formula, symmetry, system, functional, result
Ca8PdPt5, "I-4, no. 82", -, DFT (r2SCAN), states at the Fermi level 0.33 per eV per atom
GeS1.781Se0.219, "I-42d, no. 122", random solid solution, r2SCAN+rVV10, formation energy -0.39 eV per atom